Task: estimate the PBE result for Co1 Ni1 Pd2 [P4/mmm, #123].
Answer: total magnetization 3.33 μB per formula unit

Task: estimate the r²SCAN+U result for MgNi2GeO5 [C2/m].
Answer: net moment per formula unit 0.00 μB